Simulation summary

Q: What does r2SCAN+rVV10 give for C₁₈H₁₃N₃ [P1̄]?
A: The hole effective mass mh* at 10° from the b* axis is 3.1 m_0, the effective hole mass along a direction tilted 9° from the c axis is 3.9 m_0 and the hole effective mass mh* at 11° from the (100) normal is 41 m_0.

Task: estimate the r²SCAN result for MgScCrS₄ [Imma].
Answer: mh* (∥ b) 0.59 m_0, mh* (∥ a) 3.9 m_0 and hole effective mass along the c axis 4.0 m_0